SrSi<sub>6</sub>N<sub>8</sub> in Imm2 was studied in r²SCAN, where its temperature coefficient of the conduction band edge at 300 K (fixed lattice) equals -0.30 meV/K, its fixed-lattice zero-point renormalisation of the conduction band edge equals -256 meV and its electron–phonon renormalisation of the conduction band minimum at 300 K with fixed lattice parameters equals -307 meV.

Within r²SCAN, LiGe<sub>2</sub>N<sub>3</sub> in Cmc2<sub>1</sub> is found to have a valence band edge slope dE_v/dT at 300 K with fixed lattice parameters of 0.38 meV/K, a zero-point renormalization of the valence band maximum at fixed lattice parameters of 209 meV and a VB edge energy shift ΔE<sub>v</sub> at 300 K excluding lattice expansion of 265 meV.

Zn<sub>4</sub>CdSe<sub>4</sub>S in Imm2 was studied in r²SCAN, where its valence band edge slope dE_v/dT at 300 K with fixed lattice parameters equals 0.17 meV/K, its zero-point renormalization of the valence band maximum at fixed lattice parameters equals 42 meV and its VB edge energy shift ΔE<sub>v</sub> at 300 K excluding lattice expansion equals 79 meV.

chalcopyrite CuBS<sub>2</sub> was studied in r²SCAN, where its valence band edge slope dE_v/dT at 300 K with fixed lattice parameters equals -0.05 meV/K, its zero-point renormalization of the valence band maximum at fixed lattice parameters equals 18 meV and its VB edge energy shift ΔE<sub>v</sub> at 300 K excluding lattice expansion equals 3 meV.